formula & symmetry & system & method & remark & result \\
\hline
tetragonal YCu$_{2}$O$_{4}$ & I4$_{1}$/a & - & r²SCAN and HSE06 & - & strongest infrared line 499 cm-1; strongest infrared line's intensity 1060 km/mol; total infrared intensity 3423 km/mol; highest polar longitudinal frequency 648 cm-1 \\
Mn2FeAl & P4mm & - & r2SCAN meta-GGA & - & interband ε2 (3 eV) 15; interband ε2 (5 eV) 10 \\
orthorhombic CaNiIn$_{4}$ & Cmcm & - & r2SCAN meta-GGA & - & states at the Fermi level 0.33 per eV per atom \\
monoclinic ScSe$_{2}$ & C2/m & Sb$_{\mathrm{Se}}$ defect, Wyckoff 4i, x = 0.46, y = 0, z = 0.79, growth conditions giving the defect its lowest formation energy & r²SCAN with HSE06 band edges & further charges may be stable & formation energy with Fermi level in mid gap 2.37 eV \\